DFT results

Calculations on the S vacancy in Cd3BeS4 (I-42m) with DD-RSH-CAM yield a charge-state transition level (+2/0) referenced to the VBM of 1.69 eV and a charge-state transition level (+2/0) under the CBM of 1.56 eV.
Calculations on an Al antisite on the N site in ordered Sc0.25Al0.75N (Cm) (crystallographic site 2a located at 0.3, 0, 0.29) with HSE06 (remark: further charges may be stable) yield a charge-state transition level (+4/0) referenced to the VBM of 2.95 eV, a charge-state transition level (+4/0) under the CBM of 2.07 eV, a charge-state transition level (0/-1) referenced to the VBM of 3.36 eV, a charge-state transition level (0/-1) under the CBM of 1.67 eV, a charge-state transition level (-1/-2) referenced to the VBM of 3.96 eV and a charge-state transition level (-1/-2) under the CBM of 1.06 eV.
With HSE06, we obtain for interstitial Cl in NdOCl (P4/nmm) (remark: 4f levels left out) a charge-state transition level (+1/-1) referenced to the VBM of 1.56 eV and a charge-state transition level (+1/-1) under the CBM of 4.50 eV.
With r²SCAN with HSE06 band edges, we obtain for a Sn substitutional on In in 2H delafossite copper indium oxide a charge-state transition level (+1/0) referenced to the VBM of 1.58 eV and a charge-state transition level (+1/0) under the CBM of 0.10 eV.
Calculations on N on O's site in Sr6YRh(BO3)6 (R-3) (site 18f at 0.04 0.16 0.39) with HSE06 yield a charge-state transition level (0/-1) referenced to the VBM of 2.35 eV and a charge-state transition level (0/-1) under the CBM of 2.05 eV.
With r²SCAN, we obtain for a complex of H at an interstitial site and an O substitutional on As in B3 aluminum arsenide a charge-state transition level (+2/0) referenced to the VBM of -0.10 eV.
With r²SCAN, we obtain for a complex of a Mg substitutional on Al and a C substitutional on Al in α-alumina (R-3c) (remark: C_Al–Mg_Al(-4) has rearranged away from the named sites; the host may rearrange around C_Al–Mg_Al(-4); C_Al–Mg_Al(-4) may not be converged) a charge-state transition level (-2/-4) referenced to the VBM of 5.59 eV.
With DD-RSH-CAM, we obtain for H at an interstitial site in BiSb7Te12 (C2/m) (remark: further charges may be stable) a charge-state transition level (+1/-1) referenced to the VBM of 0.31 eV and a charge-state transition level (+1/-1) under the CBM of 0.02 eV.
With HSE06, we obtain for Te vacancy in GaTeCl (Pnnm) a charge-state transition level (+2/0) referenced to the VBM of 0.90 eV, a charge-state transition level (+2/0) under the CBM of 2.13 eV, a charge-state transition level (0/-2) referenced to the VBM of 2.39 eV and a charge-state transition level (0/-2) under the CBM of 0.64 eV.
Calculations on a F substitutional on Se in Mg2OSe (Pmmn) with HSE06 yield a charge-state transition level (+1/0) referenced to the VBM of 2.99 eV, a charge-state transition level (+1/0) under the CBM of 0.58 eV, a charge-state transition level (0/-1) referenced to the VBM of 3.03 eV and a charge-state transition level (0/-1) under the CBM of 0.54 eV.
Calculations on Sb vacancy in Na3SbO3 (I-43m) with r²SCAN with HSE06 band edges (remark: further charges may be stable) yield a charge-state transition level (+1/0) referenced to the VBM of 1.35 eV, a charge-state transition level (+1/0) under the CBM of 2.73 eV, a charge-state transition level (0/-1) referenced to the VBM of 1.62 eV, a charge-state transition level (0/-1) under the CBM of 2.47 eV, a charge-state transition level (-1/-2) referenced to the VBM of 2.55 eV and a charge-state transition level (-1/-2) under the CBM of 1.54 eV.
Calculations on In on Ag's site in Ag2InAlTe4 (I-4) (site 2a at 0 0 0) with HSE06 (remark: further charges may be stable) yield a charge-state transition level (+2/0) referenced to the VBM of 0.95 eV and a charge-state transition level (+2/0) under the CBM of 0.57 eV.
With DD-RSH-CAM, we obtain for H at an interstitial site in ordered W0.5Mo0.5Se2 (Cmm2) a charge-state transition level (+1/0) referenced to the VBM of 1.01 eV and a charge-state transition level (+1/0) under the CBM of 0.48 eV.
Calculations on a Li substitutional on Mg in Mg2GaPN4 (Pmn2_1) with r²SCAN with HSE06 band edges (remark: further charges may be stable) yield a charge-state transition level (0/-1) referenced to the VBM of 1.00 eV and a charge-state transition level (0/-1) under the CBM of 3.05 eV.
With r²SCAN+rVV10 with HSE06 band edges, we obtain for Mg on Ag's site in AgMg2InSe4 (I-42m) a charge-state transition level (+1/0) referenced to the VBM of 2.18 eV and a charge-state transition level (+1/0) under the CBM of 0.04 eV.
Calculations on the O vacancy in zircon (ZrSiO4) with HSE06 (remark: further charges may be stable) yield a charge-state transition level (+2/0) referenced to the VBM of 3.35 eV, a charge-state transition level (+2/0) under the CBM of 3.10 eV, a charge-state transition level (0/-1) referenced to the VBM of 5.90 eV, a charge-state transition level (0/-1) under the CBM of 0.54 eV, a charge-state transition level (-1/-2) referenced to the VBM of 5.99 eV and a charge-state transition level (-1/-2) under the CBM of 0.46 eV.